{"compound": "Ni4Pd3Pt2", "space_group": "C2/m", "method": "DFT (r2SCAN)", "elastic stiffness C11 [GPa]": 291, "elastic stiffness C12 [GPa]": 163, "elastic stiffness C13 [GPa]": 124, "elastic stiffness C22 [GPa]": 268, "elastic stiffness C23 [GPa]": 150, "elastic stiffness C33 [GPa]": 314}
{"compound": "C4H4CuIN2S", "space_group": "P-1", "method": "r²SCAN+rVV10", "elastic stiffness C11 [GPa]": 18.5, "elastic stiffness C12 [GPa]": 13.9, "elastic stiffness C13 [GPa]": 11.5, "elastic stiffness C22 [GPa]": 38.6, "elastic stiffness C23 [GPa]": 18.4, "elastic stiffness C33 [GPa]": 32.7}
{"compound": "Ge₃Se₄Sr", "space_group": "Pm, monoclinic", "method": "r²SCAN+rVV10 and r²SCAN", "elastic stiffness C46 [GPa]": 1.1}
{"compound": "BrHOPb", "space_group": "Pnma, orthorhombic", "method": "DFT (r2SCAN)", "elastic stiffness C44 [GPa]": 9.1, "elastic stiffness C55 [GPa]": 11.4, "elastic stiffness C66 [GPa]": 12.4}